Simulation summary

r2SCAN run on MgTi2Ir3 (No. 123) finished: Bader partial charge averaged over Mg sites = 1.61 e, Bader partial charge averaged over Ti sites = 1.60 e, Bader partial charge averaged over Ir sites = -1.60 e
r2SCAN+U run on Y4MgCr3O12 (P-1) finished: Bader partial charge averaged over Y sites = 2.24 e, Bader partial charge averaged over Mg sites = 1.75 e, Bader partial charge averaged over Cr sites = 1.92 e, Bader partial charge averaged over O sites = -1.37 e
r2SCAN run on InGa8Al2 (No. 12) finished: Bader partial charge averaged over In sites = 0.14 e, Bader partial charge averaged over Ga sites = -0.25 e, Bader partial charge averaged over Al sites = 0.93 e
r2SCAN run on YNi2In4 (No. 62) finished: Bader partial charge averaged over Y sites = 1.59 e, Bader partial charge averaged over Ni sites = -0.70 e, Bader partial charge averaged over In sites = -0.05 e